cubic Ir3In3Ge4 (No. 229), H interstitial; DFT-r2SCAN; binding energy (BE) of one additional H atom -0.21 eV; ΔV_rel(H_i) 3.7 Å³; total magnetic moment of the cell with one extra H atom relative to the pristine cell 0.00 μB